First-principles data

| crystal | symmetry | case | theory | result |
|---|---|---|---|---|
| Cd1 Hg1 Mg2 Se4 (101) | I-42m | top layer a half layer of Se, then Hg and, on the other side, top layer a half layer of Se, then Mg, Se and Cd | r²SCAN+rVV10 | mean surface energy 0.63 J/m²; filled surface states above valence top 0.95 eV; mean tensile surface stress averaged over directions 0.0 N/m |
| Zn5Al3 | Cmmm | (010) surface, ending in Zn2Al2 over Zn3Al and, on the other side, ending in Zn3Al over Zn2Al2 | DFT (r2SCAN) | mean surface energy 1.06 J/m²; mean tensile surface stress averaged over directions 2.1 N/m |
| Ge1 O16 Si7 (01-11) | P3121 | top layer 3 O, then O and, on the other side, top layer 4 O, then Ge2Si10O16 | DFT (r2SCAN) | mean surface energy 1.19 J/m²; filled surface states above valence top 2.98 eV; empty surface states below conduction bottom 0.63 eV; mean tensile surface stress averaged over directions 0.8 N/m |
| AgCu2MnSe4 | I-42m | (101) surface, ending in Ag over Se and, on the other side, ending in Se over Cu | DFT (r2SCAN) | mean surface energy 0.38 J/m²; mean tensile surface stress averaged over directions 0.0 N/m |
| Ca2Ta2O7 | Fd-3m | (311) surface, ending in 3 O over O and, on the other side, ending in 2 O over Ca3Ta | DFT (r2SCAN) | mean surface energy 1.99 J/m²; mean tensile surface stress averaged over directions -0.2 N/m |
| RuIrO4 | Cmmm | (110) surface, ending in O over Ru and, on the other side, ending in O over Ir | DFT (r2SCAN) | mean surface energy 2.08 J/m²; mean tensile surface stress averaged over directions 2.2 N/m |
| Sb3 Tb5 (10-11) | P63/mcm | top layer 2 Tb, then Sb and, on the other side, top layer Sb, then Tb | r²SCAN+rVV10 | mean surface energy 1.27 J/m²; mean tensile surface stress averaged over directions 1.2 N/m |
| Ti2Cu3 | I4/mmm | (101) surface, ending in half a plane of Cu over Cu and Cu and, on the other side, ending in half a plane of Cu over Ti | DFT (r2SCAN) | mean surface energy 2.18 J/m²; mean tensile surface stress averaged over directions 2.1 N/m |